EuAg4In8 (C2/m), Li substituting for Ag, 1 in 8 / HSEsol / density of states within about 0.4 eV of the Fermi level: 0.283 states/eV per atom / spin polarisation near the Fermi level: 0.55 % / net spin moment of the cell: 14.2 μB / largest spin moment on one atom: 7.019 μB